Calculated properties

Conduction-band electrons in PtTi3S8 (R-3m) was studied in r2SCAN + spin-orbit coupling (remark: The undoped crystal's own electrons and holes change the coefficient by 10 μV/K or more up to 10¹⁸ per cm³ at 300 K, up to 10¹⁹ at 600 K and up to 10²⁰ at 900 K, and the second set's often at heavier doping and lower temperature too. Those values, of which some even have their sign reversed, hang on the gap, and on giving electrons and holes the same relaxation time. r2SCAN usually makes a gap too narrow. HSE06 gives these bands a gap of 0.74 eV), where its Seebeck coefficient S at T = 600 K and doping concentration 1e+18 cm⁻³ equals 55 μV/K, its Seebeck coefficient S at T = 600 K and doping concentration 1e+19 cm⁻³ equals -215 μV/K, its Seebeck coefficient S at T = 600 K and doping concentration 1e+20 cm⁻³ equals -272 μV/K and its Seebeck coefficient S at T = 600 K and doping concentration 1e+21 cm⁻³ equals -149 μV/K. Within r2SCAN + spin-orbit coupling, K2PO2N (Cmcm) is found to have a SOC-corrected r2SCAN band gap of 3.64 eV. Within r²SCAN, Au2AsPO8 (C2) (ε_[010] = +3.6%, uniaxial) is found to have a lowest optical phonon frequency at Γ (imaginary shown as negative) of 91.03 cm^-1, an orientationally averaged electronic relative permittivity εr,∞ of 3.897 and a n_avg (long-wavelength limit, mean over directions) of 1.974. Within r2SCAN with HSE06 band edges, gadolinium replacing yttrium in Y3TaO7 (C2221) (position 4a, x/a = -0.03, y/b = 0, z/c = 0) (remark: Its formation energy is below zero at every Fermi level, so either the crystal takes up this defect in bulk, or a competing phase that would limit it isn't listed) is found to have a luminescence band width at 300 K for capture of a hole by the defect with charge -2 of 0.62 eV. La3Rh3Te4 (I-43d) was studied in r²SCAN, where its density of states at the Fermi energy equals 1.41 per eV per atom. Sr2NiHfS5 (Cmc21) was studied in HSE06, where its theoretical band gap equals 1.30 eV. Within MS-PBEl, indium replacing aluminum in Sc3CoAl3Sn2 (P31m) (1/9 substitution) (remark: doubtful: it includes the strain energy of another functional's geometry) is found to have a ΔE_sub of 0.46 eV. Within r²SCAN, BeZn3Te4 (I-42m) is found to have a mean atomic volume of 26.8 Å³ per atom. Zr3Pd2CuZn3 (P-62m) was studied in r²SCAN, where its density of states at the Fermi energy equals 0.64 per eV per atom. Within r2SCAN + spin-orbit coupling, MgTi2S4 (C2/m) is found to have an orbital magnetic moment of titanium with spins along the b axis of -0.014 Bohr magnetons. Chromium replacing copper in Y3CuGeSe7 (P63) (growth conditions giving the lowest defect formation energy) was studied in r2SCAN with HSE06 band edges (remark: further charges may be stable), where its formation energy (charge +3, Fermi level at VBM) equals -0.43 eV, its formation energy (charge +2, Fermi level at VBM) equals -0.86 eV and its formation energy (charge +1, Fermi level at VBM) equals 0.23 eV. BaSnSb2S6 (P63/mmc) was studied in r²SCAN, where its magnetization M equals 0.00 Bohr magnetons per atom. Within HSE06, MgCdZn2S4 (R3m) is found to have a CBM effective mass of 0.21 m_e. BaScSb (I4/mmm) was studied in r2SCAN+rVV10, where its theoretical band gap equals 0.00 eV. Within r2SCAN+rVV10, K3As(0001) surface (P63/mmc) is found to have a surface energy per unit area of 0.28 J/m2. cubic SrF2(110) with a tetragonal PbTiO3(100) overlayer was studied in r2SCAN+rVV10, where its work of separation equals 1.35 J/m2, its shortest nearest-neighbor distance across the interface equals 2.00 Å and its interface dipole equals 0.86 eV. An oxygen vacancy in GeO (Pca21) was studied in r2SCAN+rVV10 with HSE06 band edges (remark: further charges may be stable), where its (0/+1) charge transition level above the VBM equals 0.30 eV, its (0/+1) charge transition level below the CBM equals 2.41 eV, its (-2/0) charge transition level above the VBM equals 1.73 eV and its (-2/0) charge transition level below the CBM equals 0.98 eV. monolayer PbI2 on ZrN(100) was studied in r2SCAN+rVV10 with HSE06 band edges (remark: the sheet didn't stay whole; this method failed a lab check: a barrier's change between two contacts, against spectra), where its Schottky barrier Φp equals 1.28 eV. Within HSE06 + spin-orbit coupling, conduction-band electrons in Sr2NbN3 (C2/c) is found to have a largest ratio of power factor to scattering time at 300 K of 19 ×10¹⁰ W/(m K² s), a largest ratio of power factor to scattering time at 600 K of 27 ×10¹⁰ W/(m K² s) and a largest ratio of power factor to scattering time at 900 K of 34 ×10¹⁰ W/(m K² s). Na7NbP4 (Pmn21) was studied in r2SCAN shifted to the HSE06 gap, where its theoretical offset of the absorption onset above the band gap equals 0.11 eV, its direct-transition absorption onset at α = 10 × 10⁴ cm⁻¹ equals 2.22 eV, its α_dir(589 nm) equals 4.4 per μm and its maximum theoretical PV efficiency for a 0.5-micrometer-thick absorber (direct absorption only) equals 20.9 %. Within a fit to the RPA's screening (on r2SCAN's bands), GeSi3C4 (Pmn21) is found to have a range-separation parameter of 1.42 Å⁻¹. Ca5Co2Sc2O12 (C2) was studied in r2SCAN+U (remark: without LO-TO splitting), where its maximum zone-center phonon frequency (no LO-TO splitting) equals 649 cm^-1. Within r2SCAN+rVV10, PtB2S4O16 (P-1) is found to have a Pugh's ductility index (B/G) of 1.54, a longitudinal acoustic velocity of 3.87 km/s, a speed of sound (transverse waves) of 2.28 km/s, a vm of 2.53 km/s, a Debye temperature of 326 K and a minimum lattice thermal conductivity κ_min of 0.88 W/(m K). Within r2SCAN+rVV10, CsP7(1 1 0) surface (Pbcm) (2 Cs termination above P, from the bulk band edges) is found to have a surface electron affinity of 1.97 eV. ZnSiAs2 (R3m) (biaxially strained by -2% in the (11-20) plane) was studied in HSE12, where its mean atomic volume equals 21.3 Å³ per atom. NbO2 (P2/c) was studied in r2SCAN + spin-orbit coupling (remark: The undoped crystal's own electrons and holes change the coefficient by 10 μV/K or more up to 10²¹ per cm³ at 300 K, up to 10²¹ at 600 K and up to 10²¹ at 900 K, and the second set's often at heavier doping and lower temperature too. Those values, of which some even have their sign reversed, hang on the overlap, and on giving electrons and holes the same relaxation time. r2SCAN can close a real gap), where its intrinsic conductivity per unit relaxation time (σ/τ) at T = 300 K equals 49 ×10¹⁸ per Ω m s, its intrinsic conductivity per unit relaxation time (σ/τ) at T = 600 K equals 54 ×10¹⁸ per Ω m s and its intrinsic conductivity per unit relaxation time (σ/τ) at T = 900 K equals 60 ×10¹⁸ per Ω m s. Within r²SCAN, Pd3PtAl3Si (R3) is found to have a bulk modulus B0 of 180 GPa. Hydrogen at an interstitial site in ScSb3Te6 (R-3m) (growth conditions giving the lowest defect formation energy) was studied in r2SCAN+rVV10 with HSE06 band edges, where its formation energy (charge +1, Fermi level at VBM) equals 1.05 eV and its formation energy (charge -1, Fermi level at VBM) equals 2.36 eV. Within PBEsol, a neutral titanium vacancy (11-fold site) in Ti6AuAs2 (P31m) (periodic cell with 27 atoms) (remark: doubtful: a label or description may not fit the structure that was computed) is found to have a mean density of states in a window of roughly ±0.4 eV centred on EF of 0.900 states/eV per atom. NbMo2Mn2C (P41212) (double counting: fixed, bands: r2scan, kelvin: 600) was studied in r2SCAN+DMFT at 600 K with a fixed double counting, where its magnetic-ion contribution to the states at the poorer edge of the DMFT gap (0 if there is no gap or a wide band sets it) equals 0.00 %. Within r²SCAN, Cd2Sn2AsBiSb2 (C2) is found to have a calculated density of 6.054 g/cm^3, a mean nearest-neighbour (NN) spacing of 2.728 Å, a length of lattice vector a of 14.29 Å, a lattice parameter b of 6.500 Å, a unit-cell edge length c of 6.530 Å and a lattice angle β of the conventional cell of 116.5 deg. Within HSE06 + spin-orbit coupling, p-type conduction in In2SnTe (I-42d) is found to have a largest ratio of power factor to scattering time at 300 K of 5.0 ×10¹⁰ W/(m K² s), a largest ratio of power factor to scattering time at 600 K of 18 ×10¹⁰ W/(m K² s) and a largest ratio of power factor to scattering time at 900 K of 32 ×10¹⁰ W/(m K² s).